DFT results

Q: What does r²SCAN+U give for Sr3Fe2O5 in Immm (at 300 K)?
A: The κL,a is 4.5 W/(m·K), the κL along b is 6.8 W/(m·K) and the c-axis lattice thermal conductivity is 5.2 W/(m·K).

Task: estimate the r²SCAN+rVV10 result for trigonal MgI₂(0001)/orthorhombic ThS₂(001).
Answer: W_sep 0.336 J/m^2, shortest interfacial contact distance 3.56 Å and interfacial dipole -0.652 eV

Q: What does PET-MAD-S 1.6+D3(BJ) (machine-learned potential) give for KNaLiVSe₄ in #82?
A: The volume is 26.3 Å3/atom.

Q: What does r²SCAN+rVV10 give for a-SiO₁.₂₈₆N₀.₄₇₆ (remark: a learned potential made the glass)?
A: The mean Born effective charge of nitrogen is -2.05 e, the mean Born effective charge of oxygen is -1.74 e and the mean Born effective charge of silicon is 3.20 e.